First-principles data

r2SCAN+U predicts that CaYV2O6 [Pc] has a nearest-neighbour bond length d(V–O) of 1.87 Å, a nearest-neighbour bond length d(Y–O) of 2.22 Å and a nearest-neighbour bond length d(Ca–O) of 2.29 Å.
r2SCAN+rVV10 predicts that KCuTeSe₃ [P2₁/m] has a nearest-neighbour bond length d(Cu–Se) of 2.43 Å, a nearest-neighbour bond length d(Te–Se) of 2.70 Å and a nearest-neighbour bond length d(K–Se) of 3.28 Å.
r²SCAN gives Ca₂BiPtO₆ [P2₁/c] a nearest-neighbour bond length d(Pt–O) of 2.02 Å, a nearest-neighbour bond length d(Bi–O) of 2.22 Å and a nearest-neighbour bond length d(Ca–O) of 2.33 Å.
r²SCAN gives Y₆GeP₂S₃ [C2/m] a nearest-neighbour bond length d(Y–P) of 2.78 Å, a nearest-neighbour bond length d(Y–Ge) of 2.81 Å and a nearest-neighbour bond length d(Y–S) of 2.83 Å.